{"compound": "Y2MgRh2", "space_group": "Immm", "method": "r²SCAN", "free-carrier plasma energy without interband screening [eV]": 4.08, "smallest principal Drude plasma energy ħω_p [eV]": 3.62, "lowest plasmon frequency [eV]": 9.10, "total solar absorptance of an opaque surface [%]": 45, "visible transmittance T_vis at a film thickness of 10 nm [%]": 31, "width of the hyperbolic frequency range [eV]": 0.00}
{"compound": "MgAg4In", "space_group": "C2/m", "method": "r²SCAN", "mean Bader atomic volume of magnesium [Å³]": 6.3, "mean Bader atomic volume of silver [Å³]": 20.8, "mean Bader atomic volume of indium [Å³]": 19.7}
{"compound": "AuIn", "space_group": "I41/amd", "method": "MS0", "density of electronic states g(E) within roughly 0.2 eV on either side of the Fermi level [states/eV per atom]": 0.391, "mean Fermi velocity ⟨vF⟩ [10⁵ m/s]": 10.64}
{"compound": "TmZnSn2", "space_group": "P4/nmm", "method": "r²SCAN", "shortest Zn–Sn bond length [Å]": 2.79, "nearest-neighbour Sn–Sn distance [Å]": 3.04, "shortest Tm–Sn bond length [Å]": 3.11}
{"compound": "CSe2", "space_group": "Pnma", "method": "rVV10", "lowest zone-centre optic mode frequency (negative when imaginary) [1/cm]": 16.82}
{"compound": "Gd3AlO", "space_group": "Pm-3m", "method": "r²SCAN", "mean force-constant self-term for Gd [N/m]": 116, "mean force-constant self-term for Al [N/m]": 60, "mean force-constant self-term for O [N/m]": 133}
{"compound": "SnGeS2", "space_group": "R-3m", "method": "PET-OMAD-S (machine-learned potential)", "K0 [GPa]": 63}
{"compound": "Pa8TiS17", "space_group": "C2/m", "method": "r²SCAN", "net magnetization [μB per atom]": 0.38}
{"compound": "RbGd2CuSe4", "space_group": "Cmcm", "system": "at T = 600 K", "method": "r2SCAN+rVV10", "frequency at which the normalised accumulated lattice thermal conductivity for 100 nm crystallites reaches 50% [1/cm]": 41, "frequency at which the normalised accumulated lattice thermal conductivity for 100 nm crystallites reaches 90% [1/cm]": 90}
{"compound": "Ni2B", "space_group": "I4/mcm", "method": "BEEF-vdW", "density of electronic states g(E) within roughly 0.4 eV on either side of the Fermi level [states/eV per atom]": 0.671}
{"compound": "Sr5SnS6", "space_group": "C2/m", "method": "r2SCAN+rVV10", "electron effective mass m* [m₀]": 0.44}
{"compound": "ScAlIn", "space_group": "F-43m", "method": "SevenNet-l3i5 (machine-learned potential)", "lowest zone-centre optic mode frequency (negative when imaginary) [1/cm]": 157.5}
{"compound": "Sc2OBr3", "space_group": "C2/m", "method": "r2SCAN+rVV10", "scandium 3d occupation number per atom": 1.5, "DOS-weighted average of E − E_VBM over occupied Sc 3d states [eV]": -4.14, "oxygen 2p occupation number per atom": 4.9, "DOS-weighted average of E − E_VBM over occupied O 2p states [eV]": -6.17, "bromine 4p occupation number per atom": 5.4, "DOS-weighted average of E − E_VBM over occupied Br 4p states [eV]": -4.46}
{"compound": "L12 TiCo3", "space_group": "Pm-3m", "system": "+0.8% uniaxial strain along [111]", "method": "PBEsol+DMFT", "largest persistent d-electron local moment in the paramagnet [Bohr magnetons]": 0.337, "max. instantaneous d moment [Bohr magnetons]": 1.616, "quasiparticle mass renormalization": 1.643}
{"compound": "PdAgZn4", "space_group": "F-43m", "method": "r²SCAN", "mean Bader effective charge QB of Pd [e]": -0.42, "mean Bader effective charge QB of Ag [e]": -0.05, "mean Bader effective charge QB of Zn [e]": 0.12}
{"compound": "RbMn(CN)3", "space_group": "P21/c", "method": "r²SCAN", "shear modulus G [GPa]": 11.9, "modulus of elasticity [GPa]": 31.1, "Poisson's ratio": 0.31, "volumetric mass density [g cm⁻³]": 2.71, "B [GPa]": 27.1, "universal elastic anisotropy index": 2.1}